Computed values

Calculations on CuO (space group P42/mmc) with AM05 yield a conventional cell volume (4 atoms) of 42.94 Å³.

Calculations on Co1 In1 Ni1 Sb1 (space group Pmma) with r²SCAN+rVV10 yield a conventional cell volume of 135.9 Å³ and a number of formula units Z of 2.

Calculations on Re1 S8 W1 Zr2 (space group Pmm2) with rev-vdW-DF2 yield a conventional cell volume of 236.2 Å³ and a number of formula units Z of 1.

With r²SCAN0, we obtain for B4 La1 (space group P4/mbm) a conventional cell volume (20 atoms) of 222.8 Å³.

Calculations on GeRuSi (space group Pnma) with PET-OMat-S (machine-learned potential) yield a conventional cell volume (Z = 4) of 180.5 Å³.

With r2SCAN, we obtain for Cu2 In2 S3 Te1 (space group C2) a conventional cell volume of 371.9 Å³, a number of formula units Z of 2 and a volume per atom of 23.24 Å³.

Calculations on Al1 Cl1 Se1 (space group P3m1) with rev-vdW-DF2 yield a conventional cell volume of 77.81 Å³ and a number of atoms in the cell of 3.

Calculations on Sb1 Ti2 (space group P63/mmc) with HSE06 yield a conventional cell volume of 107.0 Å³ and a number of atoms in the cell of 6.

Calculations on Ag4 Ga3 (space group Fmm2) with PBEsol yield a conventional cell volume of 468.8 Å³ and a number of formula units Z of 4.

With PBEsol, we obtain for LaAu (space group Pnma) a conventional cell volume of 211.8 Å³ and a number of formula units Z of 4.

Calculations on Co6 Fe5 Ni1 Pt2 (space group P4mm) with EAM (force field) yield a conventional cell volume of 160.7 Å³ and a number of formula units Z of 1.

With r2SCAN, we obtain for Co3 Gd1 Si2 (space group P6/mmm) a conventional cell volume of 81.00 Å³, a number of atoms in the cell of 6 and a volume per atom of 13.50 Å³.

With r2SCAN, we obtain for Mn1 S2 Tl1 (space group C2/m) a conventional cell volume (Z = 4) of 411.8 Å³.

With PBEsol, we obtain for Te1 W2 (space group C2/m) a conventional cell volume of 460.8 Å³, a number of formula units Z of 8 and a volume per atom of 19.20 Å³.

Calculations on wurtzite InP (space group P63mc) with PBE yield a conventional cell volume of 105.8 Å³, a number of atoms in the cell of 4 and a volume per atom of 26.44 Å³.

Calculations on Ca2 In1 Pd1 (space group P4/mmm) with r2SCAN yield a conventional cell volume (Z = 1) of 99.03 Å³.